DFT results

formula	space group	method	bulk elastic modulus [GPa]
HfTi2SnC4	P3m1	PBEsol	154